First-principles data

* Fe2SnCl8 [C2/m]: r2SCAN+U+rVV10 average partial charge on iron by Bader partitioning 1.59 e, average partial charge on tin by Bader partitioning 1.41 e, average partial charge on chlorine by Bader partitioning -0.57 e
* Cd2P6O17 [P21/c], Cl on O's site, site 4e at 0.45 0.64 0.58, in the growth that favours it most: r2SCAN with HSE06 band edges (remark: By its imaginary polar vibration the perfect crystal would distort at 0 K, and these numbers are for the undistorted form) defect formation energy at the valence band maximum (q = +1) -2.20 eV, defect formation energy at the valence band maximum (q = 0) 2.04 eV, defect formation energy at the valence band maximum (q = -1) 5.48 eV
* Ca$_3$Rh$_2$ [R$\bar{3}$]: r²SCAN rhodium 4d occupation number per atom 9.0, centre of gravity of the occupied Rh 4d states with respect to the Fermi energy -1.50 eV
* Ba3Zn3(TeO6)(PO4)2 [P321]: r²SCAN elastic tensor component C$_{11}$ 117 GPa, elastic tensor component C$_{12}$ 56.1 GPa, elastic tensor component C$_{13}$ 75.4 GPa, elastic tensor component C$_{33}$ 172 GPa, elastic tensor component C$_{44}$ 46.1 GPa, elastic tensor component C$_{14}$ 4.0 GPa
* Ba$_3$Pt$_2$O$_9$ [R$\bar{3}$c]: r²SCAN lattice vibrational free energy at 50 K 53 meV/atom, lattice vibrational free energy at 100 K 50 meV/atom, lattice vibrational free energy at 200 K 36 meV/atom, lattice vibrational free energy at 298 K 14 meV/atom, lattice vibrational free energy at 600 K -94 meV/atom, lattice vibrational free energy at 1000 K -293 meV/atom
* β-(Al0.125Ga0.875)2O3/β-(Al0.375Ga0.625)2O3, pseudomorphic on β-(Al0.125Ga0.875)2O3(010): a dielectric-dependent hybrid + spin-orbit coupling (remark: this method failed a lab check: barrier for holes) valence band offset E$_v$(β-(Al0.125Ga0.875)2O3) − E$_v$(β-(Al0.375Ga0.625)2O3) 0.00352 eV
* Ho$_2$SiO$_5$ [P2$_1$/c]: r²SCAN elastic tensor component C$_{11}$ 246 GPa, elastic tensor component C$_{12}$ 124 GPa, elastic tensor component C$_{13}$ 77.8 GPa, elastic tensor component C$_{22}$ 259 GPa, elastic tensor component C$_{23}$ 124 GPa, elastic tensor component C$_{33}$ 251 GPa
* TaPd4 [I4/m]: r²SCAN r2SCAN square-wire resistivity ρ (w = 8 nm, T = 300 K) 46.1 micro-ohm cm
* CuSe$_2$Cl [P2$_1$/c]: r2SCAN+rVV10 bandgap pressure coefficient α$_P$ -69.5 meV/GPa, calculated dE_g/d ln V 1.47 eV, calculated derivative of the smallest direct gap with respect to ln V 0.46 eV, modulus of hydrostatic compression 21.2 GPa
* Ge$_2$Se$_3$ [P2$_1$/c]: r2SCAN+rVV10 density 4.58 g/cm³, cohesive energy 3.48 eV/atom
* V$_6$AlSb [Amm2], antimony-121 Mössbauer spectra: r²SCAN Sb isomer shift δ (vs. InSb) 3.16 mm/s, antimony nuclear quadrupole coupling e²Qq -1.04 mm/s, EFG tensor eigenvalue V$_{zz}$ for Sb 2.37 ×10²¹ V/m², EFG asymmetry parameter η at the Sb site 0.10
* Hf$_4$GaC$_2$ [Cmcm]: r²SCAN formation energy from the elements -0.8 eV/atom